{"formula": "Sr2CoO4", "sg": "I4/mmm", "xc": "r2SCAN meta-GGA", "chroma C*": 12, "L* colour parameter": 61, "CIELAB a*": -1, "b* value": 12, "minimum plasma energy over polarizations [eV]": 0.42, "ratio of the second-largest to the largest principal plasma energy": 0.97}
{"formula": "TiMn2", "sg": "P63/mmc", "xc": "r2SCAN meta-GGA", "chroma C*": 3, "L* colour parameter": 79, "CIELAB a*": 2, "b* value": 2, "minimum plasma energy over polarizations [eV]": 1.15, "ratio of the second-largest to the largest principal plasma energy": 0.71}